r2SCAN+rVV10 run on In2 Po2 Te1 in Cc, no. 9 finished: unit cell volume (Z = 4) = 751.6 Å³
r2SCAN meta-GGA run on BaPd2P4 in I4/mmm finished: unit cell volume = 279.3 Å³, number of formula units Z = 2
r2SCAN meta-GGA run on As1 Ni2 O8 Sb1 in Imm2, no. 44 finished: unit cell volume = 236.3 Å³, number of atoms in the cell = 24, volume per atom = 9.846 Å³
GGA-PBEsol run on Ge1 Ta1 Ti1 in P4/nmm, no. 129 finished: unit cell volume (Z = 2) = 100.5 Å³
PET-OMAD-S (machine-learned potential) run on S1 Se1 Zn2 in P3m1, no. 156 finished: unit cell volume = 83.05 Å³, number of formula units Z = 1
r2SCAN meta-GGA run on Gd1 Ni3 in R-3m, no. 166 finished: unit cell volume (hexagonal axes, 36 atoms) = 513.7 Å³, volume per atom = 14.27 Å³
PET-OMat-S (machine-learned potential) run on Cd1 F6 W1 in R-3, no. 148 finished: unit cell volume (hexagonal axes, 24 atoms) = 637.3 Å³
GGA-PBEsol run on Nb1 Pt5 in P2/m, no. 10 finished: unit cell volume (Z = 1) = 91.73 Å³
r2SCAN meta-GGA run on B2 ThAs finished: unit cell volume = 48.68 Å³, number of atoms in the cell = 2
r2SCAN meta-GGA run on Si11 Y8 in Imm2, no. 44 finished: unit cell volume = 779.8 Å³, number of atoms in the cell = 38
r2SCAN meta-GGA run on Au2 Re3 Se6 in C2/c, no. 15 finished: unit cell volume = 2174 Å³, number of atoms in the cell = 88
GFN1-xTB (tight binding) run on Mo1 S4 Zr1 in Cm, no. 8 (remark: doubtful: it relaxed to a cell whose proportions differ from the given one's by over 8%) finished: unit cell volume (Z = 2) = 232.6 Å³
r2SCAN meta-GGA run on La1 N1 in P3_121, no. 152 finished: unit cell volume = 224.6 Å³, number of formula units Z = 6, volume per atom = 18.72 Å³
EAM (force field) run on PtCoAl4 in I422 (remark: doubtful: it relaxed to a cell whose proportions differ from the given one's by over 8%) finished: unit cell volume = 194.6 Å³, number of formula units Z = 2
r2SCAN meta-GGA run on Cu2 Ga1 Sc3 in P4/mmm, no. 123 finished: unit cell volume (6 atoms) = 105.2 Å³, volume per atom = 17.54 Å³
GGA-PBEsol run on Ta2Mn3Co in R-3m finished: unit cell volume (hexagonal axes, 18 atoms) = 225.6 Å³
PET-MAD-S 1.6 (machine-learned potential) run on Bi1 Cl4 Tl1 in Cmmm, no. 65 finished: unit cell volume (12 atoms) = 430.1 Å³
DFT-LDA run on Ga1 Li1 Pt1 Zr1 in F-43m, no. 216 finished: unit cell volume (Z = 4) = 240.1 Å³
PET-OMAD-S (machine-learned potential) run on Hg4 Mg1 S5 in P3m1, no. 156 finished: unit cell volume = 495.0 Å³, number of formula units Z = 2
r2SCAN+rVV10 run on Na2AgSc3Se6 in P-31m finished: unit cell volume (12 atoms) = 267.0 Å³
HSE06+D3 run on Ga2 Se1 Te1 in P-6m2, no. 187 finished: unit cell volume = 222.6 Å³, number of formula units Z = 2
r2SCAN+D3(BJ) run on Sr2YS3 in P-3m1 finished: unit cell volume = 147.1 Å³, number of formula units Z = 1
r2SCAN meta-GGA run on Pd1 Rb2 Se2 in Immm, no. 71 finished: unit cell volume (10 atoms) = 296.1 Å³
HSE06+D3(BJ) run on Nb1 S2 Se2 W1 in Amm2, no. 38 finished: unit cell volume = 222.3 Å³, number of formula units Z = 2